DFT results

1. NiSeO3·2H2O in P21/c: r2SCAN+U CV at 50 K 23 J/(mol K), CV at 100 K 66 J/(mol K), CV at 200 K 123 J/(mol K), CV at 298 K 157 J/(mol K), CV at 600 K 207 J/(mol K), CV at 1000 K 232 J/(mol K)
2. calcium rhodium chloride (CaRhCl6) in R-3, +3.38% shear strain between [0001] and [11-20]: PBEsol+DMFT Sommerfeld constant 30.496 mJ/(mol K²)
3. titanium tin oxide (TiSnO4) in Pmma: r2SCAN+U, harmonic, at constant volume phonon heat capacity at 298 K in the harmonic approximation (r2SCAN+U) 111.0 J/(mol K)
4. gallium hafnium selenide (GaHf4Se8) in R-3m: r2SCAN+rVV10 formation energy relative to the convex hull 66 meV atom⁻¹, E_coh per atom 5.31 eV per atom, N(EF) 0.31 per eV per atom, band-structure Sommerfeld coefficient γ_band 9.5 mJ/(mol K²), calculated density 7.03 g/cm^3, formation energy with SOC -1.358 eV per atom
5. MgCr2Te4 in Fd-3m: r2SCAN+rVV10 vibrational entropy S_vib at T = 50 K 33.6 J/(mol K), vibrational entropy S_vib at T = 100 K 94.5 J/(mol K), vibrational entropy S_vib at T = 200 K 190.4 J/(mol K), vibrational entropy S_vib at T = 298 K 254.8 J/(mol K), vibrational entropy S_vib at T = 600 K 373.1 J/(mol K), vibrational entropy S_vib at T = 1000 K 461.3 J/(mol K)
6. intermetallic MgCoPtIn in P4/mmm, 1 + 1 superlattice: PBEsol+DMFT Sommerfeld constant 5.208 mJ/(mol K²)
7. strontium neptunium fluoride (SrNp2F11) in Ibam: DFT-r2SCAN formation energy relative to the convex hull 25 meV atom⁻¹, E_coh per atom 5.32 eV per atom, N(EF) 0.77 per eV per atom, band-structure Sommerfeld coefficient γ_band 25.3 mJ/(mol K²), calculated density 5.08 g/cm^3, formation energy with SOC -3.893 eV per atom
8. ZrTi4Ga2 in Cmmm: DFT-r2SCAN formation energy relative to the convex hull 84 meV atom⁻¹, E_coh per atom 4.64 eV per atom, N(EF) 0.64 per eV per atom, band-structure Sommerfeld coefficient γ_band 10.57 mJ/(mol K²), calculated density 5.66 g/cm^3
9. intermetallic YZrIr in P-62m: DFT-r2SCAN formation energy relative to the convex hull 71 meV atom⁻¹, E_coh per atom 6.40 eV per atom, N(EF) 0.91 per eV per atom, band-structure Sommerfeld coefficient γ_band 6.42 mJ/(mol K²), calculated density 9.29 g/cm^3, formation energy with SOC -0.761 eV per atom
10. MnThTe3 in Cmcm: r2SCAN+rVV10 CV at 50 K 65.5 J/(mol K), CV at 100 K 102.5 J/(mol K), CV at 200 K 118.5 J/(mol K), CV at 298 K 122.0 J/(mol K), CV at 600 K 124.0 J/(mol K), CV at 1000 K 124.5 J/(mol K)
11. zirconium titanium nitride (ZrTi5N6) in P-3m1: PBEsol+DMFT Sommerfeld constant 13.40 mJ/(mol K²)
12. intermetallic CaZnIn4 in Cmcm: DFT-r2SCAN E_coh per atom 2.46 eV per atom, N(EF) 0.36 per eV per atom, band-structure Sommerfeld coefficient γ_band 5.10 mJ/(mol K²), calculated density 6.37 g/cm^3
13. intermetallic La5Ru2Zn in I4/mcm: DFT-r2SCAN formation energy relative to the convex hull 43 meV atom⁻¹, E_coh per atom 4.50 eV per atom, N(EF) 1.02 per eV per atom, band-structure Sommerfeld coefficient γ_band 19.28 mJ/(mol K²), calculated density 7.18 g/cm^3
14. La2CCl in R-3m: DFT-r2SCAN formation energy relative to the convex hull 0.0 meV atom⁻¹, E_coh per atom 5.46 eV per atom, N(EF) 0.41 per eV per atom, band-structure Sommerfeld coefficient γ_band 3.88 mJ/(mol K²), calculated density 5.70 g/cm^3
15. zirconium zinc sulfide (Zr6ZnS2) in Pnnm: DFT-r2SCAN formation energy relative to the convex hull 0.0 meV atom⁻¹, E_coh per atom 5.54 eV per atom, N(EF) 0.69 per eV per atom, band-structure Sommerfeld coefficient γ_band 14.67 mJ/(mol K²), calculated density 6.41 g/cm^3
16. intermetallic Ta8Pt in Fmmm: DFT-r2SCAN formation energy relative to the convex hull 60 meV atom⁻¹, E_coh per atom 7.87 eV per atom, N(EF) 0.82 per eV per atom, band-structure Sommerfeld coefficient γ_band 17.46 mJ/(mol K²), calculated density 17.24 g/cm^3, formation energy with SOC -0.177 eV per atom
17. Hf2Nb2C3 in C2/m: PBEsol+DMFT Sommerfeld constant 5.306 mJ/(mol K²)
18. nickel copper germanide (Ni3CuGe2) in Imma: DFT-r2SCAN formation energy relative to the convex hull 111 meV atom⁻¹, E_coh per atom 4.38 eV per atom, N(EF) 0.45 per eV per atom, band-structure Sommerfeld coefficient γ_band 6.36 mJ/(mol K²), calculated density 8.97 g/cm^3
19. intermetallic TiNbNi in Fddd: DFT-r2SCAN formation energy relative to the convex hull 32 meV atom⁻¹, E_coh per atom 5.49 eV per atom, N(EF) 0.91 per eV per atom, band-structure Sommerfeld coefficient γ_band 6.48 mJ/(mol K²), calculated density 7.31 g/cm^3
20. V2Au in C2/m: DFT-r2SCAN formation energy relative to the convex hull 71 meV atom⁻¹, E_coh per atom 4.31 eV per atom, N(EF) 0.83 per eV per atom, band-structure Sommerfeld coefficient γ_band 5.88 mJ/(mol K²), calculated density 11.14 g/cm^3, formation energy with SOC -0.084 eV per atom
21. intermetallic CrIr5 in Cmmm: PBEsol+DMFT Sommerfeld constant 20.424 mJ/(mol K²)
22. barium cobalt silicide (BaCoSi) in P4/nmm, (100) surface, 3.9 Å film: PBEsol+DMFT Sommerfeld constant 5.418 mJ/(mol K²)
23. strontium manganese oxide (Sr7Mn4O15) in P21/c: r2SCAN+U vibrational entropy S_vib at T = 50 K 39 J/(mol K), vibrational entropy S_vib at T = 100 K 146 J/(mol K), vibrational entropy S_vib at T = 200 K 372 J/(mol K), vibrational entropy S_vib at T = 298 K 559 J/(mol K), vibrational entropy S_vib at T = 600 K 957 J/(mol K), vibrational entropy S_vib at T = 1000 K 1274 J/(mol K)
24. V3Sb2S6 in P63/mcm: DFT-r2SCAN CV at 50 K 53 J/(mol K), CV at 100 K 120 J/(mol K), CV at 200 K 207 J/(mol K), CV at 298 K 239 J/(mol K), CV at 600 K 265 J/(mol K), CV at 1000 K 271 J/(mol K)